Calculated properties

Formula & Space group & Method & Result \\
\hline
RbAgHgSe2 & I-4m2 & HSE & conventional cell volume 283.5 Å³; number of formula units Z 2 \\
InBiTe$_2$ & Cm & MACE-MPA-0 (machine-learned potential) & unit cell volume 286.0 Å³; number of atoms in the cell 8 \\
InGaS$_2$ & P3m1 & PET-OMat-S+D3(BJ) (machine-learned potential) & conventional cell volume 190.3 Å³; number of formula units Z 2 \\
NbF5 & C2/m & OFR2 & unit-cell volume 673.9 Å³; number of formula units Z 8 \\
SrAuAs & P6$_3$/mmc & TM & unit-cell volume (Z = 2) 144.6 Å³ \\
Y$_3$ZrN$_4$ & C2/m & r²SCAN & unit cell volume (Z = 2) 221.3 Å³; volume per atom 13.83 Å³ \\
C$_{10}$H$_{11}$N$_3$O$_2$ & P$\bar{1}$ & r2SCAN+rVV10 & cell volume 479.4 Å³; number of atoms in the cell 52 \\
Ba$_2$GaTaN$_4$ & P4mm & MACE-MPA-0+D3(BJ) (machine-learned potential) & unit cell volume (Z = 1) 130.7 Å³ \\